According to MS2, Fe₆GaSi (space group No. 187) (remark: another spin order may be lower) has a net magnetic moment of 12.8 μB/formula unit.
At the r²SCAN level, ZrCuSi₂ (space group No. 129) shows a total magnetic moment per formula unit of 0.00 μB.
According to r²SCAN, LiMg₂AlS₄ (space group No. 156) has a net moment per formula unit of 0.00 μB.
At the r²SCAN level, YNb2Si2 (space group I4/mmm) shows a net moment m per formula unit of 0.00 Bohr magnetons.
According to PBEsol, MnFePt₃Ni₃ (space group No. 12) (remark: another spin order may be lower) has a magnetic moment of 9.53 μB/formula unit.
At the PBE+U level, Li₆TiV₂F₁₈ (space group No. 5) (remark: another spin order may be lower) shows a net magnetic moment of 2.00 μB per formula unit.
At the PBE level, LaZn₃As₃ (space group No. 194) shows a net magnetic moment of 0.00 μB per formula unit.
According to SOGGA11, WPt₂Co (space group No. 63) has a magnetic moment per formula unit of 0.36 μB.
At the r2SCAN+U level, beta-chromium phosphate shows a net magnetic moment of 0.00 μB per formula unit.
At the r²SCAN level, Pt₂Si₃ (space group No. 62) shows a net moment per formula unit of 0.00 μB.
At the r2SCAN+rVV10 level, PNH₃Cl₃ (space group No. 11) shows a net magnetic moment of 0.00 μB per formula unit.
At the r²SCAN level, Y2PdMn3In4 (space group P-4m2) (remark: another spin order may be lower) shows a total magnetic moment of 12.25 μB/formula unit.